DFT results

Holes in RbSr₄B₃O₉ (Ama2) was studied in r²SCAN with spin–orbit coupling (remark: The holes are so heavy that they may hop rather than move in bands, which the calculation assumes), where its thermopower at 300 K for a doping level of 1e+18 cm⁻³ equals 709 μV/K, its thermopower at 300 K for a doping level of 1e+19 cm⁻³ equals 511 μV/K, its thermopower at 300 K for a doping level of 1e+20 cm⁻³ equals 313 μV/K and its thermopower at 300 K for a doping level of 1e+21 cm⁻³ equals 119 μV/K.
Holes in CuAg₂AsO₄ (P1) was studied in r²SCAN with spin–orbit coupling (remark: The undoped crystal's own electrons and holes change the coefficient by 10 μV/K or more up to 10¹⁸ per cm³ at 300 K, up to 10²⁰ at 600 K and up to 10²¹ at 900 K, and the second set's often at heavier doping and lower temperature too. Those values, of which some even have their sign reversed, hang on the gap, and on giving electrons and holes the same relaxation time. r2SCAN usually makes a gap too narrow. HSE06 gives these bands a gap of 1.07 eV), where its thermopower at 300 K for a doping level of 1e+18 cm⁻³ equals 396 μV/K, its thermopower at 300 K for a doping level of 1e+19 cm⁻³ equals 485 μV/K, its thermopower at 300 K for a doping level of 1e+20 cm⁻³ equals 295 μV/K and its thermopower at 300 K for a doping level of 1e+21 cm⁻³ equals 122 μV/K.
Within r²SCAN with spin–orbit coupling, holes in MgSiO3 (Pbcn) is found to have a thermopower at 300 K for a doping level of 1e+18 cm⁻³ of 698 μV/K, a thermopower at 300 K for a doping level of 1e+19 cm⁻³ of 500 μV/K, a thermopower at 300 K for a doping level of 1e+20 cm⁻³ of 304 μV/K and a thermopower at 300 K for a doping level of 1e+21 cm⁻³ of 122 μV/K.
Within r²SCAN with spin–orbit coupling, electrons in MgSrGe (Pnma) (remark: The undoped crystal's own electrons and holes change the coefficient by 10 μV/K or more up to 10¹⁹ per cm³ at 600 K and up to 10²⁰ at 900 K, and the second set's often at heavier doping and lower temperature too. Those values hang on the gap, and on giving electrons and holes the same relaxation time. r2SCAN usually makes a gap too narrow. HSE06 gives these bands a gap of 0.35 eV) is found to have a thermopower at 300 K for a doping level of 1e+18 cm⁻³ of -407 μV/K, a thermopower at 300 K for a doping level of 1e+19 cm⁻³ of -221 μV/K, a thermopower at 300 K for a doping level of 1e+20 cm⁻³ of -118 μV/K and a thermopower at 300 K for a doping level of 1e+21 cm⁻³ of -64 μV/K.
Electrons in PrOBr (P4/nmm) was studied in HSE06, where its thermopower at 300 K for a doping level of 1e+18 cm⁻³ equals -527 μV/K, its thermopower at 300 K for a doping level of 1e+19 cm⁻³ equals -333 μV/K, its thermopower at 300 K for a doping level of 1e+20 cm⁻³ equals -173 μV/K and its thermopower at 300 K for a doping level of 1e+21 cm⁻³ equals -103 μV/K.
Within HSE06 with spin–orbit coupling, electrons in LiBr·H2O (Cmcm) is found to have a thermopower at 300 K for a doping level of 1e+18 cm⁻³ of -372 μV/K, a thermopower at 300 K for a doping level of 1e+19 cm⁻³ of -185 μV/K and a thermopower at 300 K for a doping level of 1e+20 cm⁻³ of -55 μV/K.
Holes in TaYSr₂O₆ (I4/m) was studied in HSE06 with spin–orbit coupling, where its thermopower at 300 K for a doping level of 1e+18 cm⁻³ equals 821 μV/K, its thermopower at 300 K for a doping level of 1e+19 cm⁻³ equals 622 μV/K, its thermopower at 300 K for a doping level of 1e+20 cm⁻³ equals 424 μV/K and its thermopower at 300 K for a doping level of 1e+21 cm⁻³ equals 228 μV/K.
Holes in Pd₃CaO₄ (Pm-3n) was studied in r²SCAN with spin–orbit coupling (remark: The undoped crystal's own electrons and holes change the coefficient by 10 μV/K or more up to 10²⁰ per cm³ at 300 K, up to 10²¹ at 600 K and up to 10²¹ at 900 K, and the second set's often at heavier doping and lower temperature too. Those values, of which some even have their sign reversed, hang on the overlap, and on giving electrons and holes the same relaxation time. r2SCAN can close a real gap), where its thermopower at 300 K for a doping level of 1e+18 cm⁻³ equals -9 μV/K, its thermopower at 300 K for a doping level of 1e+19 cm⁻³ equals -7 μV/K, its thermopower at 300 K for a doping level of 1e+20 cm⁻³ equals 18 μV/K and its thermopower at 300 K for a doping level of 1e+21 cm⁻³ equals 71 μV/K.
Within HSE06 with spin–orbit coupling, electrons in SrS₂O₇ (P-1) is found to have a thermopower at 300 K for a doping level of 1e+18 cm⁻³ of -432 μV/K, a thermopower at 300 K for a doping level of 1e+19 cm⁻³ of -239 μV/K and a thermopower at 300 K for a doping level of 1e+20 cm⁻³ of -83 μV/K.
Within HSE06 with spin–orbit coupling, holes in MoSrBa₂O₆ (C2/m) is found to have a thermopower at 300 K for a doping level of 1e+18 cm⁻³ of 670 μV/K, a thermopower at 300 K for a doping level of 1e+19 cm⁻³ of 472 μV/K, a thermopower at 300 K for a doping level of 1e+20 cm⁻³ of 283 μV/K and a thermopower at 300 K for a doping level of 1e+21 cm⁻³ of 136 μV/K.
Within HSE06 with spin–orbit coupling, holes in ZnBe2Te3 (Cc) is found to have a thermopower at 300 K for a doping level of 1e+18 cm⁻³ of 445 μV/K, a thermopower at 300 K for a doping level of 1e+19 cm⁻³ of 251 μV/K, a thermopower at 300 K for a doping level of 1e+20 cm⁻³ of 89 μV/K and a thermopower at 300 K for a doping level of 1e+21 cm⁻³ of 28 μV/K.
Within r²SCAN with spin–orbit coupling, holes in TiSe₅ (Cmcm) (remark: The undoped crystal's own electrons and holes change the coefficient by 10 μV/K or more up to 10¹⁹ per cm³ at 300 K, up to 10¹⁹ at 600 K and up to 10²⁰ at 900 K, and the second set's often at heavier doping and lower temperature too. Those values, of which some even have their sign reversed, hang on the gap, and on giving electrons and holes the same relaxation time. r2SCAN usually makes a gap too narrow) is found to have a thermopower at 300 K for a doping level of 1e+18 cm⁻³ of 44 μV/K, a thermopower at 300 K for a doping level of 1e+19 cm⁻³ of 172 μV/K and a thermopower at 300 K for a doping level of 1e+20 cm⁻³ of 43 μV/K.
Within r²SCAN with spin–orbit coupling, electrons in Rb5InPb8 (R-3m) (remark: The undoped crystal's own electrons and holes change the coefficient by 10 μV/K or more up to 10¹⁹ per cm³ at 600 K and up to 10²⁰ at 900 K, and the second set's often at heavier doping and lower temperature too. Those values hang on the gap, and on giving electrons and holes the same relaxation time. r2SCAN usually makes a gap too narrow. HSE06 gives these bands a gap of 0.50 eV) is found to have a thermopower at 300 K for a doping level of 1e+18 cm⁻³ of -506 μV/K, a thermopower at 300 K for a doping level of 1e+19 cm⁻³ of -314 μV/K, a thermopower at 300 K for a doping level of 1e+20 cm⁻³ of -153 μV/K and a thermopower at 300 K for a doping level of 1e+21 cm⁻³ of -29 μV/K.
Within r²SCAN with spin–orbit coupling, holes in CaSO4·2H2O (C2/c) (remark: The holes are so heavy that they may hop rather than move in bands, which the calculation assumes) is found to have a thermopower at 300 K for a doping level of 1e+18 cm⁻³ of 820 μV/K, a thermopower at 300 K for a doping level of 1e+19 cm⁻³ of 621 μV/K, a thermopower at 300 K for a doping level of 1e+20 cm⁻³ of 423 μV/K and a thermopower at 300 K for a doping level of 1e+21 cm⁻³ of 225 μV/K.
Within r²SCAN with spin–orbit coupling, electrons in AgSrAsO₄ (Cmcm) is found to have a thermopower at 300 K for a doping level of 1e+18 cm⁻³ of -372 μV/K, a thermopower at 300 K for a doping level of 1e+19 cm⁻³ of -184 μV/K and a thermopower at 300 K for a doping level of 1e+20 cm⁻³ of -55 μV/K.
Electrons in Al₂BaSb₂O₇ (R32) was studied in r²SCAN with spin–orbit coupling, where its thermopower at 300 K for a doping level of 1e+18 cm⁻³ equals -607 μV/K, its thermopower at 300 K for a doping level of 1e+19 cm⁻³ equals -409 μV/K, its thermopower at 300 K for a doping level of 1e+20 cm⁻³ equals -212 μV/K and its thermopower at 300 K for a doping level of 1e+21 cm⁻³ equals -45 μV/K.